crystal & space group & functional & result \\
\hline
WTi$_{2}$VC$_{4}$ & R3m, rhombohedral & DFT-PBEsol & cell volume (hexagonal axes) 232.3 Å³; number of atoms in the cell 24 \\
YMgSi & P-62m & DFT-r2SCAN & unit cell volume 194.4 Å³; number of formula units Z 3 \\
Fe$_{2}$Co$_{3}$Pt$_{3}$ & P$\bar{4}$m2, tetragonal & SevenNet-0 (machine-learned potential) & unit cell volume 104.7 Å³; number of atoms in the cell 8; volume per atom 13.09 Å³ \\
Ti3N4H & Cm & DFT-r2SCAN & unit cell volume (Z = 2) 149.3 Å³ \\
TiB & Cmcm, orthorhombic & DFT-r2SCAN & volume of the conventional unit cell 84.91 Å³; number of formula units Z 4; volume per atom 10.61 Å³ \\
K$_{4}$UNp$_{3}$S$_{8}$ & R$\bar{3}$m, rhombohedral & r2SCAN+rVV10 & cell volume (hexagonal axes) 1295 Å³; number of formula units Z 3 \\
Ca$_{3}$Pd$_{2}$Ga$_{7}$ & R$\bar{3}$m, rhombohedral & DFT-r2SCAN & cell volume (hexagonal axes) 685.1 Å³; number of atoms in the cell 36; volume per atom 19.03 Å³ \\
ordered Sn$_{0.4}$Ge$_{0.6}$Te & Immm, orthorhombic & PET-OMAD-S (machine-learned potential) & unit-cell volume 554.9 Å³; number of atoms in the cell 20; volume per atom 27.75 Å³ \\
BaSrPd & F$\bar{4}$3m, cubic & DFT-r2SCAN & unit cell volume (Z = 4) 447.8 Å³; volume per atom 37.32 Å³ \\
Y$_{6}$Cu$_{4}$AgAu & I4/mmm, tetragonal & PET-MAD-S 1.6 (machine-learned potential) & unit cell volume (24 atoms) 520.9 Å³; volume per atom 21.71 Å³ \\
SrCaSi$_{4}$O$_{10}$ & P1, triclinic & DFT-PBEsol & cell volume V 166.1 Å³; number of formula units Z 1 \\
YSF & Pnma, orthorhombic & DFT-r2SCAN & unit-cell volume (Z = 4) 246.1 Å³; volume per atom 20.51 Å³ \\
Nb$_{2}$ZrN$_{3}$ & I4/mmm, tetragonal & DFT-PBEsol & unit cell volume 131.3 Å³; number of atoms in the cell 12 \\
MnAlB & P2/m, monoclinic & PET-OMat-S (machine-learned potential) & volume of the conventional unit cell (Z = 2) 66.28 Å³ \\
V$_{2}$Ru & P$\bar{3}$m1, trigonal & DFT-r2SCAN & unit cell volume (6 atoms) 79.13 Å³; volume per atom 13.19 Å³ \\
Cs$_{2}$LiScCl$_{6}$ & R$\bar{3}$m, rhombohedral & SevenNet-l3i5 (machine-learned potential) & unit cell volume (hexagonal axes) 1739 Å³; number of formula units Z 6; volume per atom 28.99 Å³ \\
HfZr$_{2}$ & P6/mmm, hexagonal & DFT-r2SCAN & conventional cell volume (3 atoms) 67.92 Å³; volume per atom 22.64 Å³ \\
Gd$_{3}$Lu$_{4}$ScH$_{8}$O$_{8}$ & P$\bar{4}$, tetragonal & DFT-r2SCAN & volume of the unit cell 281.3 Å³; number of atoms in the cell 24; volume per atom 11.72 Å³ \\
HfV$_{3}$Pb$_{2}$C$_{2}$ & P3m1, trigonal & DFT-r2SCAN & conventional cell volume (8 atoms) 121.7 Å³ \\
GaAlO3 & R-3 & DFT-PBE & volume of the unit cell (hexagonal axes, 30 atoms) 281.9 Å³ \\
CsSnF$_{3}$ & R3m, rhombohedral & DFT-r2SCAN & volume of the conventional unit cell (hexagonal axes) 342.4 Å³; number of formula units Z 3 \\
GaWN$_{3}$ & Cc, monoclinic & DFT-r2SCAN & unit cell volume 331.4 Å³; number of formula units Z 4 \\
ScInTe$_{2}$ & P6$_{3}$/mmc, hexagonal & DFT-r2SCAN & volume of the unit cell (Z = 2) 247.0 Å³ \\
CsSn(CO$_{3}$)F & P$\bar{6}$m2, hexagonal & DFT-r2SCAN & volume of the conventional unit cell (7 atoms) 122.8 Å³ \\
WCo$_{4}$Pd$_{4}$ & Cm, monoclinic & DFT-r2SCAN & unit-cell volume (Z = 2) 239.1 Å³ \\
Ba$_{2}$SiSe$_{4}$ & P2$_{1}$/m, monoclinic & DFT-r2SCAN & volume of the conventional unit cell 432.0 Å³; number of atoms in the cell 14 \\
Ba5AsI5 & C2/m & r2SCAN+rVV10 & conventional cell volume 967.8 Å³; number of atoms in the cell 22 \\
ordered MoSe$_{1.5}$Te$_{0.5}$ & P$\bar{1}$, triclinic & HSE06+D3(BJ) & unit-cell volume (12 atoms) 244.8 Å³ \\
gamma-Ca$_{2}$SiO$_{4}$ & - & DFT-r2SCAN & volume of the conventional unit cell 383.8 Å³; number of atoms in the cell 28; volume per atom 13.71 Å³ \\
TiTaNbC$_{3}$ & P3m1, trigonal & DFT-PBEsol & cell volume (Z = 1) 63.84 Å³ \\
LaBiTa$_{2}$O$_{8}$ & C2, monoclinic & r2SCAN+rVV10 & cell volume (Z = 2) 320.4 Å³; volume per atom 13.35 Å³ \\
ScWN3 & P21/m & DFT-PBEsol & volume of the conventional unit cell 136.9 Å³; number of atoms in the cell 10 \\